Simulation summary

formula  space group  functional  remark  result
La2Ni17  #166  LDA  -  net magnetic moment 6.02 μB/formula unit
Mn3AsF12  #229  PBE+U  another spin order may be lower  net magnetic moment per formula unit 14.00 μB
MnPtAsO6  #15  r2SCAN+U  -  magnetic moment 4.00 μB/formula unit
KRuO4  I41/a  AM05  other calculations of this phase find no net moment  magnetic moment 0.98 μB/formula unit
Fe8SbAs2P  #44  HSE  doubtful: the cell isn't fully relaxed; another spin order may be lower  net magnetic moment 25.92 μB/formula unit
LaTh3N5  #8  r²SCAN  -  magnetic moment per formula unit 0.00 μB
Sm2O3  #71  r2SCAN+rVV10  4f moments left out  net moment per formula unit 0.00 μB
CsCuSc2S4  #10  r2SCAN+rVV10  -  net moment 0.00 μB per formula unit
CoRuNi2  #12  r²SCAN  another spin order may be lower  magnetic moment 4.20 μB/formula unit
La6Ga24Sb29  #164  r²SCAN  -  net magnetic moment per formula unit 0.00 μB
LiCaSb  #186  r²SCAN  -  total spin moment 0.00 μB per formula unit
HfTi2S6  #12  r2SCAN+D4  -  total magnetic moment per formula unit 0.00 μB
ScZn2Ge3  #156  r²SCAN  -  total magnetic moment 0.00 μB/formula unit
ZnZrNb2O8  #3  r²SCAN  -  total spin moment 0.00 μB per formula unit
Co2BeSi  #123  r²SCAN  -  magnetic moment 0.00 μB/formula unit
Ba4SrSn5O15  #123  r²SCAN  -  total magnetic moment per formula unit 0.00 μB
LiFeTaO4  #91  PBE+U  -  net moment 0.00 μB per formula unit
KFeCl4  Pnna  r2SCAN+U+rVV10  -  magnetic moment per formula unit 0.00 μB
TlOCl  #12  r2SCAN+rVV10  -  net moment 0.00 μB per formula unit
YTeSe  Cmcm  r2SCAN+rVV10  -  magnetic moment 0.00 μB per formula unit
MnSnMoO6  #102  r2SCAN+U  -  net moment per formula unit 5.00 μB
Ca2Rh3Al5  #72  r²SCAN  -  magnetic moment 0.00 μB per formula unit
Tl2Pb3PaSe6  #12  r2SCAN+rVV10  -  net moment 1.00 μB/formula unit
KHBPO5  #1  r²SCAN  -  magnetic moment per formula unit 0.00 μB